First-principles data

antifluorite Ir2P | SevenNet-l3i5 (machine-learned potential) | volume of the conventional unit cell (Z = 4): 175.2 Å³
NaAg2Cl3 [I4/mmm] | HSE06 | volume of the conventional unit cell (12 atoms): 265.8 Å³